Simulation summary

hexagonal Y3Pd2Sn3 (P-62m) / r2SCAN meta-GGA / electrons per atom (filled shells, Y 4d) 2.1 / band centre from the Fermi level (filled shells, Y 4d) -2.52 eV / electrons per atom (filled shells, Pd 4d) 9.3 / band centre from the Fermi level (filled shells, Pd 4d) -3.58 eV / electrons per atom (filled shells, Sn 5s) 1.4 / band centre from the Fermi level (filled shells, Sn 5s) -7.53 eV
BaP2O6 (P212121), at 300 K / r2SCAN meta-GGA / median speed (heat carriers along the best direction) 1.7 km/s / median lifetime (heat carriers along the best direction) 2.0 ps